TiGa$_3$ [No. 221] | DFT (r2SCAN) | unit cell volume (Z = 1) 61.68 Å³
ScB$_3$N$_4$ [No. 12] | rev-vdW-DF2 | volume of the unit cell 320.3 Å³ | number of formula units Z 4
CdI2-type SnSe$_2$ | r2SCAN+rVV10 | unit cell volume (3 atoms) 78.99 Å³ | volume per atom 26.33 Å³
Y$_3$AuIn$_5$ [No. 189] | hybrid DFT (HSE06) | volume of the unit cell 221.0 Å³ | number of formula units Z 1